When C14H8N2O2 (space group P21/c) is calculated with r2SCAN+rVV10, the abs(CQ) for N is 3.92 MHz and the frequency of the uppermost N NQR line is 2.95 MHz.
When Sb on W's site in amorphous WO3 (mean over sites, Fermi level at the valence band's top, against rhombohedral Sb and bcc W) is calculated with r²SCAN (remark: the same calculation in HSE06 failed its lab check; a learned potential made the glass), the formation energy in charge state 0 is 5.30 eV, the formation energy in charge state -1 is 5.95 eV, the formation energy in charge state -2 is 8.71 eV and the formation energy in charge state -3 is 10.39 eV.
When CsRbSnBrCl5 (space group Imm2) is calculated with G0W0 with spin-orbit coupling, the calculated energy gap is 4.93 eV.
When C3Cr7 (space group Pnma) is calculated with r2SCAN+D4, the μ_spin(Cr) is 1.15 Bohr magnetons.
When Ga2InSe2 (space group R3m) is calculated with r²SCAN, the density of states N(E) averaged over approximately EF ± 0.2 eV is 0.265 states/eV per atom.
We ran r²SCAN on InGaSn3 (space group P21/m) and found that its mean Bader effective charge QB of In is 0.19 e, its mean Bader effective charge QB of Ga is -0.02 e and its mean Bader effective charge QB of Sn is -0.06 e.
We ran r2SCAN+rVV10 on Lu4GeSe3 (space group I4/mmm) and found that its elongation of the equilibrium crystal shape is 1.05, its ECS flatness is 1, its weighted surface energy γ̄ (Wulff shape) is 0.87 J/m², its formation energy ΔEf for a 5 nm crystallite is -1.546 eV per atom, its ECS sphericity is 0.82 and its A({001})/A_total from the Wulff construction is 30.5 %.
We ran r2SCAN+rVV10 on C8H6Cl3NO (space group Pc) and found that its a-axis hole effective mass is 1.9 m0, its mh* (∥ b) is 24 m0 and its out-of-plane hole effective mass (⊥ ab) is 31 m0.
We ran r2SCAN+rVV10 on Mg3Rb2S4 (space group Ibam) and found that its energy above hull (E_hull) is 0.0 meV per atom, its cohesive energy of the solid is 3.76 eV per atom and its crystallographic density Dx is 2.66 g/cm³.
We ran GGA-PBEsol on CuNiAl12 (space group R-3) (-0.5% uniaxial strain along [11-20]) and found that its cell volume per atom is 15.1 Å3/atom.
When Ga2LaMg5 (space group Immm) is calculated with r²SCAN, the G is 34.1 GPa, the modulus of elasticity is 83.4 GPa, the Poisson's ratio ν is 0.22, the crystallographic density Dx is 3.60 g/cm³, the bulk modulus under hydrostatic loading is 50.0 GPa and the universal elastic anisotropy (AU) is 0.80.
We ran HSE on LiNbSe3 (space group Cc) and found that its calculated energy gap is 1.17 eV.
We ran BLYP on TaRh (space group P4/mmm) and found that its density of states N(E) averaged over approximately EF ± 0.4 eV is 0.857 states/eV per atom.
When GdInRh (space group P-62m) is calculated with r²SCAN, the N_5d(EF) of Gd in states/(eV·Gd atom) is 0.63, the N_4f(EF) of Gd in states/(eV·Gd atom) is 0.042, the N_4d(EF) of Rh in states/(eV·Rh atom) is 0.43, the N_5s(EF) of In in states/(eV·In atom) is 0.038 and the N_5p(EF) of In in states/(eV·In atom) is 0.56.
We ran r²SCAN on the 189Os Mössbauer effect in LiNa4O6Os (space group C2/m) and found that its Os isomer shift relative to a ¹⁸⁹Ir source is -1.92 mm/s.
When FeZn2 (space group Cmcm) is calculated with r²SCAN, the calculated energy gap is 0.00 eV.
When Ca2CuO3 (space group Immm) is calculated with rev-vdW-DF2, the C33 is 268 GPa, the C44 is 104 GPa and the C66 is 39.3 GPa.
When CSn (space group P3m1) is calculated with DSH, the calculated minimum direct energy gap is 1.574 eV.
When I4Nb (space group Cmc21) is calculated with r2SCAN+rVV10, the cell volume per atom is 36.1 Å3/atom.
We ran r²SCAN on Ca3Ni4Ga4 (space group I-43m) and found that its N_3d(EF) of Ca in states/(eV·Ca atom) is 0.25, its N_3d(EF) of Ni in states/(eV·Ni atom) is 0.37, its N_4s(EF) of Ga in states/(eV·Ga atom) is 0.051 and its N_4p(EF) of Ga in states/(eV·Ga atom) is 0.37.
When Li2SnGeS4 (space group Cm) (-1% biaxial strain in the (100) plane) is calculated with GGA-PBEsol, the electron effective mass is 0.40 m0.
We ran r²SCAN on SmPdSb2 (space group P4/nmm) and found that its cell volume per atom is 24.2 Å3/atom.
We ran r2SCAN+rVV10 on Br8Na3Tc (space group C222) and found that its E_form is -1.05 eV per atom.
We ran r2SCAN with HSE06 band edges on Na vacancy in NaVO2F2 (space group P21) and found that its (-1/0) charge transition level above the VBM is 1.17 eV and its (-1/0) charge transition level below the CBM is 2.69 eV.
We ran HSE06 + spin-orbit coupling on Ge/Al0.3125Ga0.6875As on Ge(110) (remark: this method failed a lab check: barrier for electrons) and found that its conduction band lineup (Al0.3125Ga0.6875As measured from Ge) is 0.213 eV.
When GeHfO4 (space group I-4m2) is calculated with HSE06+BSE, the exciton binding energy (lowest direct state) is 0.696 eV, the energy of the lowest optically active exciton is 4.545 eV and the index of refraction at 589 nm (excitons included) is 2.031.
When CuInS5Sb2 (space group Cmc21) is calculated with r²SCAN, the occupied Sb 5s band centre relative to the VBM is -8.78 eV, the per-atom electron population of the occupied Sb(5p) states is 2.3, the per-atom electron population of the occupied S(3p) states is 4.6 and the occupied S 3p band centre relative to the VBM is -3.40 eV.
We ran HSE06 + spin-orbit coupling on holes in Zr3O3N2 (space group Cm) and found that its thermoelectric power at 300 K and a carrier density of 1e+18 cm⁻³ is 702 uV/K, its thermoelectric power at 300 K and a carrier density of 1e+19 cm⁻³ is 504 uV/K, its thermoelectric power at 300 K and a carrier density of 1e+20 cm⁻³ is 308 uV/K and its thermoelectric power at 300 K and a carrier density of 1e+21 cm⁻³ is 119 uV/K.
We ran r²SCAN on AlPt2SbTi2 (space group I-42d) and found that its valence-band separation Ev1 − Ev2 is 0.00 eV.
We ran r²SCAN on CaCuO12P4 (space group C2/c) (T = 300 K) and found that its third-order anharmonic force in classically sampled thermal configurations as a percent of the harmonic force is 13.
We ran r²SCAN on C4GePb5 (space group I-4m2) and found that its E_form is 1.21 eV per atom.
We ran WC on CaNiRuSi2 (space group I-4m2) and found that its density of states N(E) averaged over approximately EF ± 0.2 eV is 0.385 states/eV per atom.